r²SCAN+rVV10 run on Hf3Ge2 (100)/Ta3I7 (001) stack finished: shortest distance across = 2.93 Å, interface dipole = -1.34 eV
r²SCAN+rVV10 with HSE06 band edges run on Cmcm CsCuO(110) on Fd-3m Si(111) finished: valence offset (film less substrate) = -0.123 eV, conduction offset (film less substrate) = 0.948 eV
r2SCAN run on Cs2SnF4 [Cmcm] finished: nearest neighbours (Sn–F) = 2.05 Å, nearest neighbours (Cs–F) = 3.01 Å
r2SCAN run on Fe5Pt6Cu [Cmmm] finished: sizes of spin moments (with spin-orbit coupling, Pt) = 0.43 μB, net spin moment (with spin-orbit coupling) = 18.93 μB per formula unit
r2SCAN run on ZnSc2F8 [C2/m] finished: energy of formation = -3.77 eV/atom
r²SCAN+rVV10 run on C:H glass (8 at.% H, mass density 2.359 g cm⁻³) (remark: a learned potential made the glass) finished: harmonic heat capacity (100 K) = 0.119 J/(g K), harmonic heat capacity (150 K) = 0.264 J/(g K), harmonic heat capacity (200 K) = 0.432 J/(g K), harmonic heat capacity (250 K) = 0.608 J/(g K), harmonic heat capacity (300 K) = 0.778 J/(g K), harmonic heat capacity (400 K) = 1.08 J/(g K)
PBEsol run on Hf2MoSi6 [C222] finished: energy of formation = -0.58 eV/atom
r2SCAN run on K2Zn3RhF12 [C2/m] finished: electrons per atom (filled shells, F 2p) = 5.7, band centre from the Fermi level (filled shells, F 2p) = -3.62 eV
HSE06 with spin–orbit coupling run on Rb2Li14Pb3O14 [Immm], n-type carriers finished: Seebeck coefficient at 300 K (doping 1e+18 per cm³) = -420 μV/K, Seebeck coefficient at 300 K (doping 1e+19 per cm³) = -228 μV/K, Seebeck coefficient at 300 K (doping 1e+20 per cm³) = -78 μV/K, Seebeck coefficient at 300 K (doping 1e+21 per cm³) = -19 μV/K
r²SCAN+rVV10 run on (010) C16H12N2O5Pb surface [C2/c], outermost layer 2 O, subsurface 2 H finished: surface energy = 0.21 J/m2
strained cells' levels (r²SCAN, without spin-orbit coupling) run on beta-As2Te3 [R-3m], temperature: 300, bands: hse06, carriers: holes, doping: 19 finished: holes' deformation potential = 3.8 eV
vdW-DF run on In3Te4 [R-3m], [0001] axis strained uniaxially by -3% finished: density of states within about 0.2 eV of the Fermi level = 0.216 states/eV per atom
r2SCAN run on K2SrNb6Cl18 [R-3], evaluated at temperature T = 300 K finished: frequency below which heat is carried (50%) = 27 cm-1, frequency below which heat is carried (90%) = 44 cm-1
PBEsol run on TiCo3 [P63/mmc], (0001) surface, 18.5 Å film finished: net moment = 0.69 μB/atom
r²SCAN+rVV10 with HSE06 band edges run on SrHCl (001)/SiC (110) (F-43m) heterostructure finished: valence offset (film less substrate) = -1.11 eV, conduction offset (film less substrate) = 1.71 eV
r2SCAN run on Y5Ru2In2 [Cmce] finished: nearest neighbours (Ru–Ru) = 2.46 Å, nearest neighbours (Y–Ru) = 2.90 Å, nearest neighbours (Y–In) = 3.20 Å
r²SCAN+rVV10 run on Hf0.25Zr0.75Se3 [P21/m], random alloy finished: mixing energy = 0.0 meV/atom, interaction parameter = 0.000 eV per shared site, density = 6.06 g/cm³, volume above Vegard's law = 0.1 %
r²SCAN shifted to the HSE06 gap run on Rb2IrCl2F4 [C2/m] finished: refractive index at 589 nm (along b) = 1.65, refractive index at 589 nm (at 42° from c) = 1.71, refractive index at 589 nm (at 39° from a) = 1.81
r2SCAN run on (100) Mg4CdS5 surface [I-4m2], outermost layer Mg4CdS5, subsurface Mg4CdS5, from the bulk band edges finished: surface electron affinity = 3.34 eV
PBEsol run on LaAg4Zn2 [I4/mmm], at the lattice parameters of LaAg4Al2 finished: resistivity from phonons at 300 K (in the basal plane) = 23.43 μΩ cm, resistivity from phonons at 300 K (along c) = 19.67 μΩ cm, electron-phonon coupling constant λ = 0.467, electrons' mean free path at 300 K = 6.420 nm
r²SCAN+U run on ZnNiTi(PO4)3 [R3c] finished: field gradient Vzz (P) = 1.79 ×10²¹ V/m², field gradient's asymmetry (P) = 0.62
r2SCAN run on (01-18) CuPt-ordered InGaP2 surface [R3m] finished: surface energy = 0.75 J/m2
r2SCAN run on (0001) D019 MoIr3 surface, outermost layer MoIr3, subsurface MoIr3 finished: work function = 5.37 eV
r2SCAN run on Sr5Cd4In [P4/mmm] finished: absorption of a small sphere in water (400 to 700 nm) = 37 μm²/μm³, absorption of a small sphere in water (700 to 1350 nm) = 8.6 μm²/μm³